DFT results

## FeMo₇S₁₆ (#187)
r2SCAN+rVV10 results
remark: the magnetic order is undecided
net magnetic moment: 0.08 μB/atom

## Cs2TiBr6 (Fm-3m)
r2SCAN+rVV10 results
volume: 33.4 Å³/atom

## InS₄SnZn (#74)
HSE06 results
computed band gap with spin-orbit coupling: 0.00 eV

## F₆GaRbSr (#149)
r2SCAN results
electron density of states mass: 0.59 m_e
effective density of conduction states at 300 K: 1.1e+19 per cm³
distance to the next conduction band: 2.69 eV
hole density of states mass: 25 m_e
effective density of valence states at 300 K: 3.1e+21 per cm³
distance to the next valence band: 0.00 eV

## Si (110)–Y₃Si₅ interface, with S segregated at the interface
r2SCAN with HSE06 band edges results
remark: this method failed its lab check
electron barrier: 0.51 eV
hole barrier: 0.61 eV

## Ba₂CrNbO₆ (#194), (101̄0) slab, top layer half a layer of O, then Ba₃Nb₂O₂, from the bulk band edges
HSE06 results
surface electron affinity: 2.87 eV

## OTi₂Zr (#65)
r2SCAN results
elastic constant (C44): 74.2 GPa
elastic constant (C55): 105 GPa
elastic constant (C66): 87.1 GPa

## CaGa₃Rh₂ (#63)
r2SCAN results
unscreened plasma energy of free electrons: 3.84 eV
least unscreened plasma energy over polarisations: 3.36 eV
lowest plasmon: 14.13 eV
plasmonic quality −ε1/ε2 at 633 nm: 0.35
sunlight absorbed by an opaque piece: 40 %
daylight through a 10 nm film: 36 %

## FeMg₂Pt₅ (#55)
r2SCAN results
elastic constant (C44): 91.8 GPa
elastic constant (C55): 99.8 GPa
elastic constant (C66): 42.5 GPa

## Cu₂MnZn₂Zr (#44)
LDA results
density of states within about 0.4 eV of the Fermi level: 0.766 states/eV per atom
spin polarisation near the Fermi level: -65.57 %
shear modulus (Hill average): 72.71 GPa
Young's modulus (Hill average): 187.8 GPa
highest zone-centre vibration of the computed cell: 349.6 cm⁻¹
largest spin moment on one atom: 3.027 μB

## Au₃Sn₂Zn₂ (#12), 119Sn Mössbauer effect
r2SCAN results
isomer shift against CaSnO3 or SnO2 (Sn): 2.72 mm/s
quadrupole splitting (Sn): -0.41 mm/s
field gradient Vzz (Sn): 4.95 ×10²¹ V/m²
field gradient's asymmetry (Sn): 0.01

## nickel germanide (#191)
r2SCAN results
density: 7.840 g/cm³
mean distance to the nearest neighbour: 2.436 Å
lattice constant a: 4.958 Å
lattice constant c: 3.920 Å
shortest distance from Ni to another atom: 2.427 Å

## Cs₂HfPm₂Te₆ (#12)
HSE06 results
remark: 4f levels left out
computed band gap: 1.51 eV

## CaIr₂P₂ (#154), H at an interstitial site (Hᵢ), in the growth regime where the defect forms most readily
r2SCAN with HSE06 band edges results
remark: further charges may be stable
formation energy with Fermi level at valence band top (charge +1): 0.91 eV
formation energy with Fermi level at valence band top (charge -1): 2.32 eV

## F₆SrW (#149)
PET-OMat-S (machine-learned potential) results
shear modulus (Hill average): 10.59 GPa
Young's modulus (Hill average): 28.03 GPa
elastic constant C11: 29.25 GPa
elastic constant C12: 19.36 GPa
elastic constant C13: 27.38 GPa
elastic constant C33: 55.67 GPa

## BaTiO₃ (112̄0) (R3m) covered by La₂Si₂O₇ (011) (P2₁/c)
r2SCAN+rVV10 with HSE06 band edges results
valence offset (film less substrate): -0.693 eV
conduction offset (film less substrate): 2.59 eV

## Ag₅Ga (#12)
r2SCAN results
resistivity times mean free path along worst axis: 11.2 ×10⁻¹⁶ Ω m²

## ZrTiTa2 (F-43m)
r2SCAN results
states at Fermi level with spin-orbit coupling: 1.24 per eV per atom
cohesive energy with spin-orbit coupling: 6.21 eV/atom

## MgSe₃Zn₂ (#9)
r2SCAN results
energy above hull: 13 meV/atom
cohesive energy: 3.09 eV/atom
density: 4.54 g/cm³

## Zr6CoSi2 (P-62m)
r2SCAN results
remark: metallic, and in good metals electrons carry most of the heat
bulk over shear modulus: 2.31
longitudinal sound speed: 5.60 km/s
transverse sound speed: 2.93 km/s
mean sound speed: 3.28 km/s
Debye temperature: 365 K
minimum lattice thermal conductivity: 0.89 W/(m K)

## MgMnPt2 (Cmmm)
r2SCAN results
resistivity times mean free path along worst axis: 18.9 ×10⁻¹⁶ Ω m²

## BiO₆Pt₃ (#65)
r2SCAN results
unscreened plasma energy of free electrons: 2.42 eV
least unscreened plasma energy over polarisations: 1.63 eV
lowest plasmon: 7.94 eV
sunlight absorbed by an opaque piece: 68 %
daylight through a 10 nm film: 51 %
width of hyperbolic range: 0.00 eV

## CdCu₂GeSTe₃ (#8)
r2SCAN+rVV10 results
bulk modulus: 59 GPa

## AgTiZr₂ (#123)
r2SCAN results
field gradient Vzz (Zr): -0.81 ×10²¹ V/m²
field gradient's asymmetry (Zr): 0.00
quadrupole coupling size (Zr): 3.45 MHz
highest NQR line (Zr): 1.03 MHz
field gradient Vzz (Ti): 0.35 ×10²¹ V/m²
field gradient's asymmetry (Ti): 0.00

## GeS2 (I-42d), holes
HSE06 + spin-orbit coupling results
Seebeck coefficient at 900 K (doping 1e+18 per cm³): 807 μV/K
Seebeck coefficient at 900 K (doping 1e+19 per cm³): 609 μV/K
Seebeck coefficient at 900 K (doping 1e+20 per cm³): 412 μV/K
Seebeck coefficient at 900 K (doping 1e+21 per cm³): 222 μV/K

## Ag₂Cl₆SnZn (#146)
r2SCAN shifted to the HSE06 gap results
refractive index at long wavelengths: 2.04
electronic permittivity: 4.17
refractive index at 589 nm: 2.12
birefringence at long wavelengths: 0.023
birefringence at 589 nm: 0.026
Abbe number: 19

## CuGaNi₂ (#123)
r2SCAN results
formation energy: -0.26 eV/atom

## Ca2MgSbO6 (P21/c)
r2SCAN results
rms displacement along one axis at 0 K (Ca): 0.051 Å
rms displacement along one axis at 0 K (Mg): 0.051 Å
rms displacement along one axis at 0 K (Sb): 0.032 Å
rms displacement along one axis at 0 K (O): 0.060 Å

## CrF₆NiTl₂ (#139)
r2SCAN+U results
net magnetic moment: 0.00 μB/atom

## Cs₂ORb (#164), (011̄3) slab
r2SCAN+rVV10 results
remark: perhaps lowered by a distortion
surface energy: 0.10 J/m2

## ordered ZnSe₀.₂₅S₀.₇₅ (#160), Li-on-Zn substitution (LiZn), Wyckoff position 3a (0, 0, 0.75)
r2SCAN with HSE06 band edges results
transition level above valence band (0/-1): 0.13 eV
transition level below conduction band (0/-1): 2.59 eV

## Co₂NiPd (#156)
PBEsol results
volume: 11.6 Å³/atom